Simulation summary

| compound | space group | expt. | functional | result |
|---|---|---|---|---|
| tetragonal NbRuNiAl | P4mm | - | DFT-LDA | D(E) averaged from about 0.2 eV below to about 0.2 eV above EF 0.856 states/eV per atom; average Fermi velocity 3.441 10⁵ m/s |
| rock-salt barium monosulfide | - | electronic permittivity = 4.64 (rock-salt), refractive index = 2.16 (at 590 nm) | GGA-PBEsol | one-third of the trace of the high-frequency dielectric tensor 5.042; zero-frequency electronic refractive index (directional average) 2.245; optical birefringence (extraordinary minus ordinary) 0.000 |
| tetragonal HfTaNb2C4 | P4/mmm | - | GGA-PBEsol | B0 309 GPa |
| tetragonal CsLiCoF4 | P4/mmm | - | r²SCAN | lattice parameter a 4.032 angstrom; lattice parameter c 6.908 angstrom; ρ 4.064 g cm⁻³; mean NN distance 2.159 angstrom; shortest Cs–X distance (X in the first shell) 3.225 angstrom; distance from Cs to its farthest first-shell neighbor 3.454 angstrom |